[hybrid DFT (HSE06)] chalcopyrite-type LiPN2: cell volume (16 atoms) = 147.7 Å³
[vdW-DF3-opt1] KNaMgTe2 (I-4m2): cell volume = 326.8 Å³, number of atoms in the cell = 10
[hybrid DFT (HSE06)] AgIr(PO4)2 (P-1): cell volume (12 atoms) = 147.7 Å³
[DFT (LDA)] Cd2SeTe (P-4m2): cell volume = 121.8 Å³, number of atoms in the cell = 4
[AM05] MgAuZn2 (I-4m2): cell volume (Z = 2) = 125.1 Å³
[DFT-PBE] Si5CGe4 (R3m): cell volume (hexagonal axes) = 591.2 Å³, number of formula units Z = 3
[mBEEF] AuCoO2 (R-3m): cell volume (hexagonal axes, 12 atoms) = 130.7 Å³
[DFT (r2SCAN)] SrCa(CO3)2 (P2_1): cell volume (20 atoms) = 263.4 Å³, volume per atom = 13.17 Å³
[PET-OMat-S+D3(BJ) (machine-learned potential)] SnO (Pmn21): cell volume = 72.06 Å³, number of atoms in the cell = 4
[DFT (r2SCAN)] TiCrSn (I4mm): cell volume = 106.4 Å³, number of atoms in the cell = 6
[r2SCAN+SOC] ScZr4In (Cmmm): cell volume = 276.1 Å³, number of atoms in the cell = 12
[r2SCAN+rVV10] Mg7Tl5 (Cmmm): cell volume = 557.5 Å³, number of atoms in the cell = 24